DFT results

Q: What does r2SCAN meta-GGA give for ErCoGe (P-62m)?
A: The heat of formation is -0.64 eV atom⁻¹.

Q: What does HSE06 hybrid DFT give for HfNbCu2Si4 (P4mm)?
A: The heat of formation is -0.49 eV atom⁻¹.

Q: What does SCAN give for Sc2HfPt2 (P-3m1)?
A: The heat of formation is -1.23 eV atom⁻¹.

Q: What does SevenNet-l3i5 (machine-learned potential) give for TaTiRu10 (Imm2)?
A: The heat of formation is -0.11 eV atom⁻¹.

Q: What does r2SCAN meta-GGA give for In2RuO5 (C2/c)?
A: The heat of formation is -1.51 eV atom⁻¹.

Q: What does vdW-DF2 give for GaAl3As2BiSb (Cm)?
A: The heat of formation is -0.34 eV atom⁻¹.

Q: What does r2SCAN meta-GGA give for Hf3Ge2 (P4/mbm)?
A: The heat of formation is -0.77 eV atom⁻¹.

Task: estimate the r2SCAN meta-GGA result for CrIr2Ag (P4/mmm).
Answer: heat of formation -0.14 eV atom⁻¹

Q: What does DFT-LDA give for Sc5InN6 (Pmmm) (remark: doubtful: it includes the strain energy of another functional's geometry)?
A: The heat of formation is -1.92 eV atom⁻¹.

Task: estimate the r2SCAN+D4 result for Tl2Hg3Se4 (C2/c).
Answer: heat of formation -0.34 eV atom⁻¹

Q: What does revPBE+D3 give for AgBiP2Se6 (R-3)?
A: The heat of formation is -0.16 eV atom⁻¹.

Task: estimate the RPA@r2SCAN result for Pt2AgGa (P4/mmm).
Answer: heat of formation -0.43 eV atom⁻¹